According to PBEsol, monoclinic FeCo4Pd intermetallic (P2/m) has a conventional cell volume of 68.40 Å³, a number of atoms in the cell of 6 and a volume per atom of 11.40 Å³.
At the MEAM (force field) level, Fe3Co (Cmmm) shows a conventional cell volume of 92.51 Å³ and a number of atoms in the cell of 8.
According to PBEsol, orthorhombic Ba2CeCu3O7 (barium cerium copper oxide) (Pmmm) has a conventional cell volume (13 atoms) of 172.9 Å³.
At the r²SCAN level, orthorhombic Cd3MoN4 (cadmium molybdenum nitride) (Pmn21) shows a conventional cell volume of 243.7 Å³, a number of formula units Z of 2 and a volume per atom of 15.23 Å³.
According to r²SCAN, monoclinic O8P2SrTi (C2/m) has a conventional cell volume (Z = 2) of 310.6 Å³ and a volume per atom of 12.94 Å³.
According to SevenNet-l3i5 (machine-learned potential), tetragonal Co2SbSiY (I4mm) has a conventional cell volume (10 atoms) of 166.6 Å³ and a volume per atom of 16.66 Å³.
At the r2SCAN+rVV10 level, monoclinic Ba6Bi3As (barium bismuth arsenide) (P21/c) shows a conventional cell volume of 941.4 Å³, a number of formula units Z of 2 and a volume per atom of 47.07 Å³.
According to PBEsol, CdZnSe2 (R3m) has a conventional cell volume (hexagonal axes) of 301.8 Å³ and a number of formula units Z of 3.
At the r²SCAN level, cubic Mn4Si (manganese silicide) (Pm-3m) shows a conventional cell volume (5 atoms) of 90.85 Å³.
At the MACE-MPA-0+D3(BJ) (machine-learned potential) level, tetragonal TbAgTe2 (terbium silver telluride) (P-421m) shows a conventional cell volume of 225.9 Å³, a number of atoms in the cell of 8 and a volume per atom of 28.24 Å³.
According to PBEsol, monoclinic B6Ba2H4O13 (P21) has a conventional cell volume of 489.0 Å³ and a number of atoms in the cell of 50.
According to LDA, monoclinic Sn3O4 (tritin tetroxide) (P21/c) has a conventional cell volume of 218.0 Å³ and a number of atoms in the cell of 14.